We ran MACE-MPA-0 (machine-learned potential) on TaWMoAsP2 [Cm, #8] and found that its V/N is 15.1 A^3/atom.